Computed values

r2SCAN gives monoclinic IrPt3Ba2O12 (C2/m) a N_5d(E_F) of Ba in states/(eV·Ba atom) of 0.056, a N_5d(E_F) of Pt in states/(eV·Pt atom) of 0.42, a N_5d(E_F) of Ir in states/(eV·Ir atom) of 0.44 and a N_2p(E_F) of O in states/(eV·O atom) of 0.23.

r2SCAN gives Ba5MgIn2 (I4/mcm) a N_5d(E_F) of Ba in states/(eV·Ba atom) of 0.69, a N_5s(E_F) of In in states/(eV·In atom) of 0.019 and a N_5p(E_F) of In in states/(eV·In atom) of 0.95.

r2SCAN gives hexagonal Ir3Y2Si (P63/mmc) a N_4d(E_F) of Y in states/(eV·Y atom) of 0.37, a N_5d(E_F) of Ir in states/(eV·Ir atom) of 0.55 and a N_3p(E_F) of Si in states/(eV·Si atom) of 0.38.

r2SCAN predicts that tetragonal ZnTiHf (I4mm) has a N_5d(E_F) of Hf in states/(eV·Hf atom) of 0.68, a N_3d(E_F) of Ti in states/(eV·Ti atom) of 1.18 and a N_3d(E_F) of Zn in states/(eV·Zn atom) of 0.017.

r2SCAN predicts that Ba2RhAgIn6 (P-3m1) has a N_5d(E_F) of Ba in states/(eV·Ba atom) of 0.55, a N_4d(E_F) of Rh in states/(eV·Rh atom) of 0.80, a N_4d(E_F) of Ag in states/(eV·Ag atom) of 0.079, a N_5s(E_F) of In in states/(eV·In atom) of 0.065 and a N_5p(E_F) of In in states/(eV·In atom) of 0.49.

r²SCAN+rVV10 gives rhombohedral Y8GeTe4Se3 (R-3m) a N_4d(E_F) of Y in states/(eV·Y atom) of 0.68, a N_4s(E_F) of Ge in states/(eV·Ge atom) of 0.007, a N_4p(E_F) of Ge in states/(eV·Ge atom) of 0.089, a N_5s(E_F) of Te in states/(eV·Te atom) of 0.005, a N_5p(E_F) of Te in states/(eV·Te atom) of 0.085 and a N_4p(E_F) of Se in states/(eV·Se atom) of 0.050.

r2SCAN gives trigonal RhK2N2 (P-3m1) a N_4d(E_F) of Rh in states/(eV·Rh atom) of 0.25 and a N_2p(E_F) of N in states/(eV·N atom) of 0.25.

r2SCAN gives Y4Au3Ga (Pmm2) a N_4d(E_F) of Y in states/(eV·Y atom) of 0.86, a N_5d(E_F) of Au in states/(eV·Au atom) of 0.051, a N_4s(E_F) of Ga in states/(eV·Ga atom) of 0.014 and a N_4p(E_F) of Ga in states/(eV·Ga atom) of 0.65.